DFT results

Task: estimate the DFT (r2SCAN) result for SbAl3N2P2 (P3m1).
Answer: conventional cell volume 124.7 Å³ and number of atoms in the cell 8

Task: estimate the SevenNet-0 (machine-learned potential) result for hafnium ruthenium titanium nitride (HfRuTi2N4) (P4mm) (remark: doubtful: it relaxed to a cell whose proportions differ from the given one's by over 8%).
Answer: conventional cell volume 84.96 Å³ and number of formula units Z 1

Q: What does r²SCAN-L give for intermetallic Ag2Au (Cmcm)?
A: The conventional cell volume (12 atoms) is 214.3 Å³ and the volume per atom is 17.86 Å³.

Task: estimate the hybrid DFT (HSE06) result for rubidium sodium tungsten oxide (Rb3NaW2O8) (P-3m1).
Answer: conventional cell volume 268.2 Å³, number of formula units Z 1 and volume per atom 19.16 Å³

Task: estimate the r²SCAN+rVV10 result for Ge5S2Se3 (C2/m).
Answer: conventional cell volume 418.3 Å³ and number of atoms in the cell 20

Q: What does hybrid DFT (HSE06) give for zinc beryllium oxide (Zn26BeO27) (F-43m)?
A: The conventional cell volume is 2527 Å³ and the number of atoms in the cell is 216.

Task: estimate the r²SCAN+U+rVV10 result for tantalum molybdenum oxide (Ta2MoO7) (P2_1/c).
Answer: conventional cell volume 936.8 Å³ and number of atoms in the cell 80

Task: estimate the DFT (r2SCAN) result for CaTlSbBr6 (P312).
Answer: conventional cell volume 336.3 Å³ and number of formula units Z 1

Task: estimate the DFT (r2SCAN) result for tetragonal perovskite SRO (I4/mcm).
Answer: conventional cell volume (20 atoms) 242.6 Å³

Q: What does DFT (r2SCAN) give for cesium rubidium nickel fluoride (Cs5Rb2Ni2F11) (I4mm)?
A: The conventional cell volume is 806.0 Å³ and the number of atoms in the cell is 40.

Q: What does MACE-MPA-0 (machine-learned potential) give for Si3C2Ge (C222_1)?
A: The conventional cell volume is 323.2 Å³, the number of formula units Z is 4 and the volume per atom is 13.46 Å³.

Q: What does hybrid DFT (HSE06) give for CrSnAsO6 (P4_2nm)?
A: The conventional cell volume (Z = 2) is 184.3 Å³.

Task: estimate the PBEsol+U result for HfTiO4 (I-4m2).
Answer: conventional cell volume 153.2 Å³, number of atoms in the cell 12 and volume per atom 12.77 Å³

Q: What does PBE+D3(BJ) give for WReS2Te2 (P-6m2)?
A: The conventional cell volume (Z = 1) is 119.6 Å³ and the volume per atom is 19.93 Å³.

Task: estimate the optB88-vdW result for GaGeSb2 (R-3m).
Answer: conventional cell volume (hexagonal axes, 12 atoms) 308.1 Å³

Q: What does DFT (r2SCAN) give for CuNi3V4O14 (P1)?
A: The conventional cell volume is 288.0 Å³ and the number of formula units Z is 1.

Q: What does DFT (r2SCAN) give for B3 beryllium sulfide?
A: The conventional cell volume (Z = 4) is 115.4 Å³.

Q: What does SCAN give for RuSe2 (ruthenium diselenide) (Pa-3)?
A: The conventional cell volume (12 atoms) is 210.5 Å³ and the volume per atom is 17.54 Å³.

Task: estimate the hybrid DFT (HSE06) result for NbMo8 (I4/mmm).
Answer: conventional cell volume 281.4 Å³ and number of atoms in the cell 18

Q: What does DFT (r2SCAN) give for Na5CoO4F2 (P-1)?
A: The conventional cell volume is 310.8 Å³ and the number of formula units Z is 2.

Task: estimate the SevenNet-l3i5+D3(BJ) (machine-learned potential) result for SrHfS3 (strontium hafnium sulfide) (P4mm).
Answer: conventional cell volume 121.2 Å³, number of atoms in the cell 5 and volume per atom 24.25 Å³

Q: What does MACE-MPA-0 (machine-learned potential) give for thallium titanium tin fluoride (Tl4TiSnF12) (P-3m1)?
A: The conventional cell volume is 322.3 Å³ and the number of atoms in the cell is 18.

Q: What does r²SCAN+rVV10 give for BiAlTeCl4 (I-4)?
A: The conventional cell volume is 1709 Å³ and the number of formula units Z is 8.

Task: estimate the r²SCAN+rVV10 result for Tl3BiS3 (P21/m).
Answer: conventional cell volume 402.4 Å³ and number of formula units Z 2

Task: estimate the SevenNet-l3i5 (machine-learned potential) result for intermetallic ZrNi2Cu (I-4m2).
Answer: conventional cell volume (Z = 2) 110.0 Å³

Task: estimate the optB86b-vdW result for CdCN2 (cadmium cyanamide) (R-3m).
Answer: conventional cell volume (hexagonal axes, 12 atoms) 158.8 Å³ and volume per atom 13.23 Å³

Task: estimate the PBEsol+D3(BJ) result for AgLi4NBr2 (R-3m).
Answer: conventional cell volume (hexagonal axes, 24 atoms) 369.2 Å³

Q: What does DFT (r2SCAN) give for cesium rubidium sulfide (CsRbS2) (Imm2)?
A: The conventional cell volume (8 atoms) is 324.2 Å³.

Q: What does DFT (PBEsol) give for intermetallic NbAuPd (Cmme) (remark: doubtful: it relaxed to a cell whose proportions differ from the given one's by over 8%)?
A: The conventional cell volume is 195.1 Å³ and the number of formula units Z is 4.

Task: estimate the DFT (r2SCAN) result for TiW2Cr2Co5Ge5 (Imm2).
Answer: conventional cell volume 430.8 Å³ and number of atoms in the cell 30

Task: estimate the r²SCAN+rVV10 result for half-Heusler titanium cobalt antimonide.
Answer: conventional cell volume (12 atoms) 198.7 Å³

Task: estimate the DFT (PBE) result for Mg2SSe (P-4m2).
Answer: conventional cell volume 102.1 Å³, number of atoms in the cell 4 and volume per atom 25.52 Å³